First-principles data

Crystal & Symmetry & Method & Result \\
\hline
orthorhombic titanium tungsten boride TiWB$_4$ & Immm & r2SCAN meta-GGA & conventional cell volume (Z = 2) 102.6 Å³ \\
cubic intermetallic TaCoRuGa & F$\bar{4}$3m & r2SCAN meta-GGA & conventional cell volume 222.6 Å³; number of formula units Z 4; volume per atom 13.91 Å³ \\
Al4NAs3 & I-42m & DFT (PBEsol) & conventional cell volume (Z = 2) 302.1 Å³ \\
Rb2ZnCl4 & I4/mmm & r2SCAN meta-GGA & conventional cell volume (Z = 2) 397.0 Å³ \\
Li7Ti7Nb5O30 & P3 & r²SCAN+rVV10 & conventional cell volume (Z = 1) 523.3 Å³ \\
ZrAg5 & P4/mmm & DFT (PBEsol) & conventional cell volume (Z = 1) 104.3 Å³ \\
Cs2SnF6 & P-3m1 & r²SCAN+rVV10 & conventional cell volume (Z = 1) 167.0 Å³ \\
monoclinic Ba$_2$Ca$_2$SiGeTe$_8$ & Pm & DFT (PBEsol) & conventional cell volume 470.5 Å³; number of formula units Z 1; volume per atom 33.61 Å³ \\